Calculated properties

When Nb2MoO8 (space group C2/m, #12) is calculated with PET-OMAD-S (machine-learned potential), the volume of the conventional unit cell is 303.1 Å³ and the number of atoms in the cell is 22. When RbHS (space group Cmcm, #63) is calculated with DFT-HSE06, the volume of the conventional unit cell (Z = 4) is 321.3 Å³. We ran MACE-MPA-0 (machine-learned potential) on Zn3PbHg2S6 (space group P1, #1) and found that its volume of the conventional unit cell is 292.6 Å³ and its number of formula units Z is 1. When A15 Nb3Sn (space group Pm-3n) is calculated with DFT-r2SCAN, the volume of the conventional unit cell is 149.0 Å³, the number of formula units Z is 2 and the volume per atom is 18.63 Å³. When BaZnW2Te6 (space group P-1, #2) is calculated with DFT-r2SCAN, the volume of the conventional unit cell is 641.0 Å³ and the number of atoms in the cell is 20. When LuNaSSe (space group I41md, #109) is calculated with DFT-r2SCAN, the volume of the conventional unit cell is 360.6 Å³ and the number of formula units Z is 4. When RuCo3Si8 (space group Cmmm, #65) is calculated with DFT-r2SCAN, the volume of the conventional unit cell (Z = 2) is 314.2 Å³. We ran DFT-r2SCAN on Ca3VO4 (space group Cmmm, #65) (remark: not the ground state) and found that its volume of the conventional unit cell (Z = 2) is 202.6 Å³ and its volume per atom is 12.66 Å³. We ran rev-vdW-DF2 on W2Ti2S7Se (space group Cm) and found that its volume of the conventional unit cell is 451.7 Å³ and its number of atoms in the cell is 24. We ran DFT-r2SCAN on Ag2TaNb5O16 (space group P1, #1) and found that its volume of the conventional unit cell is 301.2 Å³ and its number of atoms in the cell is 24. We ran DFT-PBEsol on Nb8Al (space group Fmmm, #69) and found that its volume of the conventional unit cell (Z = 4) is 624.2 Å³. When SnGeSi2O8 (space group Pmmm) is calculated with rigid-ion Morse (force field), the volume of the conventional unit cell is 113.6 Å³ and the number of formula units Z is 1. We ran DFT-PBEsol on InSb (space group Cmcm, #63) and found that its volume of the conventional unit cell (24 atoms) is 648.8 Å³. When fluorite TiO2 (space group Fm-3m) is calculated with vdW-DF-C09, the volume of the conventional unit cell (Z = 4) is 110.1 Å³. We ran DFT-r2SCAN on LiTaO3 (space group Im-3, #204) and found that its volume of the conventional unit cell is 428.8 Å³ and its number of atoms in the cell is 40. We ran DFT-r2SCAN on ZrRh3Al2 (space group P4/mmm, #123) and found that its volume of the conventional unit cell is 87.78 Å³ and its number of atoms in the cell is 6. We ran DFT-r2SCAN on AgZn2InSe4 (space group I-42m, #121) and found that its volume of the conventional unit cell is 404.1 Å³, its number of formula units Z is 2 and its volume per atom is 25.26 Å³. When Si7C (space group P-43m) is calculated with Tersoff (force field), the volume of the conventional unit cell is 135.7 Å³ and the number of formula units Z is 1. We ran DFT-PBEsol on Nb4Fe4Sb3As (space group P-43m, #215) and found that its volume of the conventional unit cell (12 atoms) is 198.0 Å³. We ran DFT-PBE on HfZrVN3 (space group P3m1, #156) (remark: doubtful) and found that its volume of the conventional unit cell (Z = 2) is 130.9 Å³. We ran SevenNet-0 (machine-learned potential) on Nb2MoRu9 (space group P-3m1, #164) and found that its volume of the conventional unit cell is 177.7 Å³ and its number of atoms in the cell is 12. When LaScO3 (space group P3m1) is calculated with DFT-PBEsol, the volume of the conventional unit cell (Z = 1) is 67.86 Å³. We ran r²SCAN+rVV10 on CdAs2O6 (space group P63/mcm, #193) and found that its volume of the conventional unit cell is 396.4 Å³ and its number of formula units Z is 4. When Na4BaAs2 (space group R-3m, #166) is calculated with DFT-HSE06, the volume of the conventional unit cell (hexagonal axes, 21 atoms) is 568.0 Å³ and the volume per atom is 27.05 Å³. We ran GFN1-xTB (tight binding) on Mo4Se5S3 (space group Cm) and found that its volume of the conventional unit cell is 460.7 Å³ and its number of formula units Z is 2. We ran r²SCAN+rVV10 on CuGe12Si16P3 (space group P1, #1) and found that its volume of the conventional unit cell is 657.0 Å³ and its number of atoms in the cell is 32. When MgMnRh2 (space group P4/mmm, #123) is calculated with DFT-r2SCAN, the volume of the conventional unit cell is 56.76 Å³ and the number of atoms in the cell is 4. We ran DFT-r2SCAN on MgAgSb (space group Cmcm) and found that its volume of the conventional unit cell is 548.6 Å³ and its number of formula units Z is 8. We ran PBE+U on AgCoSbF6 (space group P42nm) and found that its volume of the conventional unit cell is 283.5 Å³ and its number of formula units Z is 2. We ran HSE06+D3 on ErFeO3 (space group Pnma, #62) and found that its volume of the conventional unit cell is 215.8 Å³ and its number of atoms in the cell is 20. We ran DFT-r2SCAN on La3Co2Si3 (space group P21/m, #11) and found that its volume of the conventional unit cell is 341.8 Å³ and its number of atoms in the cell is 16. We ran DFT-r2SCAN on Pt (space group Fm-3m, #225) and found that its volume of the conventional unit cell (4 atoms) is 61.30 Å³.